Computed values

SrPt2SnSb in P4/nmm by DFT-r2SCAN => states at the Fermi level 0.42 per eV per atom
TaV2Mo3 in P4/mmm by DFT-r2SCAN => states at the Fermi level 0.66 per eV per atom
CrPt12Ga3 in P4/mmm by DFT-r2SCAN => states at the Fermi level 0.90 per eV per atom
FeCoAlGe in F-43m by DFT-r2SCAN => states at the Fermi level 0.19 per eV per atom
Cu5Au6Ga in P2/m by DFT-r2SCAN => states at the Fermi level 0.28 per eV per atom
Ca2Cu4ZnGa3 in P-4m2 by DFT-r2SCAN => states at the Fermi level 0.45 per eV per atom
Sc5Ru6Sb in Immm by DFT-r2SCAN => states at the Fermi level 0.47 per eV per atom
V2MnFe in Fm-3m by DFT-r2SCAN => states at the Fermi level 0.40 per eV per atom
SrNi4As3 in P4/mmm by DFT-r2SCAN => states at the Fermi level 0.66 per eV per atom
Ti3Mn in Immm by DFT-r2SCAN => states at the Fermi level 0.66 per eV per atom
Sc6CuSe2 in P-62m by DFT-r2SCAN => states at the Fermi level 0.95 per eV per atom
wurtzite HgSe in P63mc by r²SCAN+rVV10 => states at the Fermi level 0.007 per eV per atom
Zr2N in P-3m1 by DFT-r2SCAN => states at the Fermi level 0.63 per eV per atom
Sc2Ni3Ru in P63/mmc by DFT-r2SCAN => states at the Fermi level 1.08 per eV per atom
Ti4C3S in P63/mmc by DFT-r2SCAN => states at the Fermi level 0.20 per eV per atom
La2Ga3Sn3 in Pmmm by DFT-r2SCAN => states at the Fermi level 0.46 per eV per atom
Ca4Ni3(CN)2C in C2/m by DFT-r2SCAN => states at the Fermi level 0.40 per eV per atom
ordered TaW0.25Mo0.75 in Pmmm by DFT-r2SCAN => states at the Fermi level 0.67 per eV per atom
Sr4Nb3MoO12 in Im-3m by r²SCAN+U => states at the Fermi level 0.19 per eV per atom
CuAu6Ge in I4/mmm by DFT-r2SCAN => states at the Fermi level 0.29 per eV per atom
CsCl-type OsAl by DFT-r2SCAN => states at the Fermi level 0.62 per eV per atom
Ac3Ru2O10 in C2/m by DFT-r2SCAN => states at the Fermi level 0.25 per eV per atom
Hf4RhN2 in Cmcm by DFT-r2SCAN => states at the Fermi level 0.39 per eV per atom
SrSn2 in P63mc by DFT-r2SCAN => states at the Fermi level 0.071 per eV per atom